First-principles data

Crystal  Symmetry  Case  Theory  Remark  Electron effective mass [m_0]
tetragonal MgCuAgHfTe4  I-4, no. 82  -  optB86b-vdW  doubtful  0.46
tetragonal Tl5Se2I  I4/mcm, no. 140  -  r2SCAN+rVV10  -  0.33
TbInO3  P63cm  -  r2SCAN  -  0.39
C10H8N2S2  P21/c  at 1.5 GPa  r2SCAN+D3(BJ)  doubtful: the cell isn't fully relaxed  1.29
monoclinic ordered Ga0.25Al0.75N  Pm, no. 6  -  r2SCAN  -  0.29
monoclinic Mg3SSeTe  Cm, no. 8  -  HSE06  -  0.22
triclinic C12H10Cl2N2O4Pd  P-1, no. 2  -  r2SCAN+rVV10  -  2.90
tetragonal CdPb4S3Se2  I4/mmm, no. 139  -  rev-vdW-DF2  -  0.29
Ag2Mg3(AsO4)3  C2/c  -  r2SCAN  -  31.00
natisite-type Li2TiGeO5  -  -  r2SCAN  -  3.70
EuGeF6  Fm-3m  -  r2SCAN  -  0.55
Ba4MgSe5  R-3m  -  r2SCAN  -  0.45